r2SCAN gives YVIr2Sb2 (space group Pmn21) a ΔE_hull of 56 meV per atom, a cohesive energy per atom of 5.45 eV per atom, a D_calc of 10.22 g cm⁻³ and a formation enthalpy with spin-orbit coupling of -0.748 eV per atom.

r2SCAN predicts that SrNbSbO6 (space group P-31c) has a ΔE_hull of 58 meV per atom, a cohesive energy per atom of 5.64 eV per atom, a D_calc of 5.06 g cm⁻³ and a formation enthalpy with spin-orbit coupling of -2.543 eV per atom.

r²SCAN+U predicts that NaCo(CO3)(PO4) (space group P21) has a ΔE_hull of 89 meV per atom and a D_calc of 2.87 g cm⁻³.

r²SCAN+rVV10 predicts that Cs2RbSrBr5 (space group Immm) has a ΔE_hull of 87 meV per atom, a cohesive energy per atom of 3.40 eV per atom and a D_calc of 3.46 g cm⁻³.

r²SCAN+U gives TlCrMoF6 (space group C2/c) a ΔE_hull of 104 meV per atom, a D_calc of 4.76 g cm⁻³ and a formation enthalpy with spin-orbit coupling of -2.518 eV per atom.

r²SCAN+rVV10 predicts that WTe2 (space group P-6m2) has a ΔE_hull of 42 meV per atom, a cohesive energy per atom of 4.54 eV per atom, a D_calc of 9.15 g cm⁻³ and a formation enthalpy with spin-orbit coupling of -0.042 eV per atom. Experiment gives WTe2 (Pmn21) a formation enthalpy of -38 kJ/mol (single crystal, 298.15 K, fluorine combustion calorimetry). Experiment gives WTe2 (orthorhombic, Pmn21) a density of 9.51 g/cm³.

r²SCAN+rVV10 gives BaMg2P2 (space group Fddd) a ΔE_hull of 57 meV per atom, a cohesive energy per atom of 3.67 eV per atom and a D_calc of 3.27 g cm⁻³.

r²SCAN+rVV10 gives AgAt (space group F-43m) a ΔE_hull of 60 meV per atom, a D_calc of 7.03 g cm⁻³ and a formation enthalpy with spin-orbit coupling of 0.002 eV per atom.

r2SCAN predicts that CaCuScSe3 (space group Cmcm) has a ΔE_hull of 8 meV per atom, a cohesive energy per atom of 4.57 eV per atom and a D_calc of 4.95 g cm⁻³.

r²SCAN+rVV10 predicts that Ba2CaAl2P4 (space group C2/m) has a ΔE_hull of 6 meV per atom, a cohesive energy per atom of 4.34 eV per atom and a D_calc of 3.67 g cm⁻³.

r²SCAN+rVV10 gives Tl2(OH)Cl (space group P21/m) a ΔE_hull of 16 meV per atom, a cohesive energy per atom of 3.24 eV per atom, a D_calc of 7.41 g cm⁻³ and a formation enthalpy with spin-orbit coupling of -0.938 eV per atom.

r²SCAN+rVV10 predicts that CrSeS (space group P-3m1) has a ΔE_hull of 205 meV per atom, a cohesive energy per atom of 3.79 eV per atom and a D_calc of 4.83 g cm⁻³.

r²SCAN+U predicts that K2Fe(PO4)2 (space group P-3) has a ΔE_hull of 82 meV per atom and a D_calc of 2.77 g cm⁻³.

r2SCAN predicts that Dy3WO6(BO3) (space group P63) (remark: 4f levels left out) has a ΔE_hull of 9 meV per atom, a D_calc of 8.33 g cm⁻³ and a formation enthalpy with spin-orbit coupling of -3.344 eV per atom.

r2SCAN predicts that CeHO (space group R-3m) has a ΔE_hull of 18 meV per atom, a cohesive energy per atom of 5.40 eV per atom and a D_calc of 5.83 g cm⁻³.

r²SCAN+rVV10 gives Cs2AgAlSb2 (space group Ibam) a ΔE_hull of 22 meV per atom, a cohesive energy per atom of 2.81 eV per atom, a D_calc of 5.31 g cm⁻³ and a formation enthalpy with spin-orbit coupling of -0.464 eV per atom.

r²SCAN+rVV10 gives C19H17NS (space group P-1) a ΔE_hull of 174 meV per atom, a cohesive energy per atom of 5.10 eV per atom and a D_calc of 1.36 g cm⁻³.

r²SCAN+rVV10 gives Tl3Y3UTe8 (space group R-3m) a ΔE_hull of 31 meV per atom, a cohesive energy per atom of 4.25 eV per atom, a D_calc of 6.56 g cm⁻³ and a formation enthalpy with spin-orbit coupling of -1.139 eV per atom.

r²SCAN+U+rVV10 predicts that CdMn2I6 (space group C2/m) has a ΔE_hull of 81 meV per atom, a D_calc of 4.65 g cm⁻³ and a formation enthalpy with spin-orbit coupling of -0.705 eV per atom.

r²SCAN+U+rVV10 gives Tl3W2Cl9 (space group P63/mmc) a ΔE_hull of 0.0 meV per atom and a D_calc of 5.91 g cm⁻³.

r²SCAN+rVV10 gives C19H17BrO2 (space group P21) a ΔE_hull of 176 meV per atom, a cohesive energy per atom of 5.07 eV per atom and a D_calc of 1.55 g cm⁻³.

r²SCAN+U gives MnCrTi(PO4)3 (space group R3c) a ΔE_hull of 0.0 meV per atom and a D_calc of 3.32 g cm⁻³.

r²SCAN+rVV10 predicts that α-mercurous molybdate has a ΔE_hull of 0.0 meV per atom, a cohesive energy per atom of 4.10 eV per atom, a D_calc of 8.35 g cm⁻³ and a formation enthalpy with spin-orbit coupling of -1.396 eV per atom.

r2SCAN gives Cs2Cu2CrS4 (space group P42/mcm) a ΔE_hull of 0.0 meV per atom, a cohesive energy per atom of 3.67 eV per atom and a D_calc of 4.32 g cm⁻³.

r2SCAN predicts that Na3Mg2OsO6 (space group C2/m) has a ΔE_hull of 0.0 meV per atom, a cohesive energy per atom of 4.73 eV per atom, a D_calc of 5.21 g cm⁻³ and a formation enthalpy with spin-orbit coupling of -2.084 eV per atom.

r²SCAN+rVV10 gives Na4TlBr5 (space group Immm) a ΔE_hull of 32 meV per atom, a cohesive energy per atom of 3.03 eV per atom, a D_calc of 4.11 g cm⁻³ and a formation enthalpy with spin-orbit coupling of -1.581 eV per atom.

r2SCAN predicts that Ra4La2RuSbO12 (space group R-3m) has a ΔE_hull of 1 meV per atom, a cohesive energy per atom of 5.54 eV per atom, a D_calc of 8.07 g cm⁻³ and a formation enthalpy with spin-orbit coupling of -2.705 eV per atom.

r2SCAN predicts that CaMnOSe (space group Pnma) has a ΔE_hull of 0.0 meV per atom, a cohesive energy per atom of 4.79 eV per atom and a D_calc of 4.04 g cm⁻³.

r²SCAN+U predicts that Ba2GaWO6 (space group R-3m) has a ΔE_hull of 86 meV per atom and a D_calc of 7.55 g cm⁻³.

r2SCAN gives TaIrCuAl (space group F-43m) a ΔE_hull of 45 meV per atom, a cohesive energy per atom of 6.19 eV per atom, a D_calc of 13.22 g cm⁻³ and a formation enthalpy with spin-orbit coupling of -0.555 eV per atom.

r²SCAN+rVV10 predicts that BaYAgS3 (space group C2/m) has a ΔE_hull of 17 meV per atom, a cohesive energy per atom of 5.07 eV per atom and a D_calc of 4.88 g cm⁻³.

r2SCAN gives FeRh5Ga4 (space group P4/mmm) a ΔE_hull of 17 meV per atom, a cohesive energy per atom of 4.96 eV per atom and a D_calc of 10.46 g cm⁻³.